According to r2SCAN meta-GGA, Sr₂Rh₅Cu₁₂ [R-3m] has a magnetization of 0.035 T and a spin polarization P at the Fermi energy of -16 %.
According to r2SCAN meta-GGA, Sc2ZrAu3 [P2/m] has a magnetization of 0.091 T and a spin polarization P at the Fermi energy of 24 %.
According to r2SCAN+U, KBe₂CrF₈ [R-3] has a magnetization of 0.23 T.
According to r2SCAN+U, BaSrCrSnO₆ [F-43m] has a magnetization of 0.18 T.
At the r2SCAN meta-GGA level, Gd₂Re₃B₆ [C2/c] shows a magnetization of 1.22 T and a spin polarization P at the Fermi energy of 1 %.
At the r2SCAN meta-GGA level, Cu₉Ta₁₆O₄₈ [Fmmm] shows a magnetization of 0.096 T and a spin polarization P at the Fermi energy of -100 %.